Calculated properties

MACE-MPA-0 (machine-learned potential) gives ZnCdSn3O8 in Cm a volume of the conventional unit cell of 353.0 Å³, a number of formula units Z of 2 and a volume per atom of 13.58 Å³. r²SCAN+U predicts that BeCoF₄ in Cmcm has a volume of the conventional unit cell (24 atoms) of 264.2 Å³ and a volume per atom of 11.01 Å³. DFT-PBEsol gives YIn₄N₅ in I4̄m2 a unit-cell volume (20 atoms) of 319.0 Å³. optB88-vdW gives NaHF₂ (sodium bifluoride) in R3̄m a unit cell volume (hexagonal axes, Z = 3) of 145.8 Å³. DFT-PBE gives AlBN₂ in P4̄m2 a conventional cell volume (4 atoms) of 32.81 Å³. hybrid DFT (HSE06) gives RbGaO2 in I-42d a unit-cell volume (16 atoms) of 263.0 Å³. r²SCAN+rVV10 predicts that TlHgF₂ in C2/m has a volume of the conventional unit cell (16 atoms) of 298.2 Å³. PET-OMAD-S+D3(BJ) (machine-learned potential) gives ZnO (zinc oxide) in F4̄3m a conventional cell volume of 92.69 Å³ and a number of formula units Z of 4. DFT (r2SCAN) gives Ca₂PbMoO₆ in Pc a volume of the unit cell (20 atoms) of 273.6 Å³. r²SCAN+rVV10 predicts that ScRuSi in P6̄2m has a cell volume (9 atoms) of 137.2 Å³ and a volume per atom of 15.24 Å³. DFT (r2SCAN) gives Ga₂AlAs₂Sb in P3m1 a volume of the unit cell (12 atoms) of 298.6 Å³ and a volume per atom of 24.89 Å³. DFT (r2SCAN) gives Cr₃GeN in P4̄2₁m a unit cell volume (10 atoms) of 125.7 Å³. DFT-PBEsol predicts that Rb₂H₂S in C2/c has a unit cell volume of 452.5 Å³ and a number of atoms in the cell of 20. PET-OMat-S (machine-learned potential) gives TiNbC₂ in P4/mmm a cell volume of 43.43 Å³, a number of formula units Z of 1 and a volume per atom of 10.86 Å³. DFT (r2SCAN) predicts that Sc₆C₂O₂N in C2/m has a conventional cell volume (Z = 2) of 286.9 Å³. DFT-PBE predicts that In₂ScN₃ in P3̄m1 has a unit cell volume of 74.78 Å³, a number of atoms in the cell of 6 and a volume per atom of 12.46 Å³. r²SCAN+rVV10 gives MgV2Se4 in Pmc21 a volume of the unit cell of 283.8 Å³ and a number of formula units Z of 2. hybrid DFT (HSE06) gives chalcopyrite beryllium silicon nitride a volume of the conventional unit cell of 132.3 Å³, a number of atoms in the cell of 16 and a volume per atom of 8.270 Å³. DFT (r2SCAN) predicts that LiZr₂Cu₄ in R3̄m has a unit cell volume (hexagonal axes, Z = 3) of 320.7 Å³. DFT (r2SCAN) gives Pd₄InAs in Pnma a conventional cell volume (Z = 4) of 390.0 Å³. PET-OMat-S (machine-learned potential) gives ω-titanium a unit cell volume (3 atoms) of 51.43 Å³. hybrid DFT (HSE06) gives Cd₂ZnS₂Te in Imm2 a volume of the unit cell (12 atoms) of 318.4 Å³ and a volume per atom of 26.53 Å³. DFT (r2SCAN) predicts that BaZnGaPb2 in I4mm has a unit cell volume (10 atoms) of 280.7 Å³. DFT (r2SCAN) gives Bi4PdRh in P2/m a conventional cell volume of 149.6 Å³, a number of formula units Z of 1 and a volume per atom of 24.93 Å³. DFT-PBE predicts that HfTiMoN₃ in P3m1 has a volume of the conventional unit cell of 63.00 Å³, a number of atoms in the cell of 6 and a volume per atom of 10.50 Å³. r²SCAN+rVV10 gives Pb4Bi2Po2S5 in R-3m a unit cell volume (hexagonal axes, 39 atoms) of 1123 Å³. DFT (r2SCAN) gives YMgAuO3 in P21/c a cell volume V of 346.1 Å³, a number of atoms in the cell of 24 and a volume per atom of 14.42 Å³. hybrid DFT (HSE06) predicts that TiPtNiZn in F222 has a unit-cell volume of 216.6 Å³ and a number of formula units Z of 4. r²SCAN+rVV10 gives BaHg(CO₃)₂ in R3̄ a volume of the conventional unit cell (hexagonal axes) of 427.2 Å³ and a number of atoms in the cell of 30. r²SCAN+rVV10 predicts that La₄PI₅ in Pmmn has a cell volume V (Z = 2) of 739.4 Å³. AM05 predicts that InPb in P4/mmm has a volume of the unit cell of 56.77 Å³, a number of formula units Z of 1 and a volume per atom of 28.39 Å³. DFT-PBEsol predicts that MgBe2Zn2Te5 in R3m has a unit cell volume (hexagonal axes) of 795.0 Å³ and a number of atoms in the cell of 30.